SevenNet-l3i5 (machine-learned potential) run on rock-salt LaTe finished: unit cell volume (Z = 4) = 273.6 Å³
rev-vdW-DF2 run on 3R-NbS₂ finished: volume of the unit cell (hexagonal axes) = 174.9 Å³, number of formula units Z = 3
r²SCAN+D3(BJ) run on BS (Fmm2) finished: unit cell volume = 221.4 Å³, number of atoms in the cell = 16
DFT (PBE) run on rubidium platinum telluride (RbPt₂Te₃) (R3̄m) finished: unit cell volume (hexagonal axes, Z = 6) = 1195 Å³
hybrid DFT (HSE06) run on S (Pm3̄m) finished: unit cell volume (1 atom) = 16.46 Å³
DFT (r2SCAN) run on Au-In-Sn compound AuInSn (F4̄3m) finished: volume of the conventional unit cell = 292.7 Å³, number of formula units Z = 4, volume per atom = 24.39 Å³
r²SCAN+rVV10 run on InPb₃S₃I (P3m1) finished: volume of the unit cell (8 atoms) = 235.0 Å³
DFT (PBE) run on Al₃N₂As (P3m1) finished: cell volume (Z = 1) = 84.48 Å³, volume per atom = 14.08 Å³